Computed values

Within HSE06 + SOC, holes in orthorhombic SiS2 [Ibam] is found to have a Seebeck coefficient α for a doping density of 1e+18/cm³ at 300 K of 636 μV/K, a Seebeck coefficient α for a doping density of 1e+19/cm³ at 300 K of 438 μV/K, a Seebeck coefficient α for a doping density of 1e+20/cm³ at 300 K of 244 μV/K and a Seebeck coefficient α for a doping density of 1e+21/cm³ at 300 K of 76 μV/K.

Within r²SCAN, Nb2TiS4 [C2/m] is found to have a magnetization of 0.10 T and a spin polarisation P(E_F) of 51 %.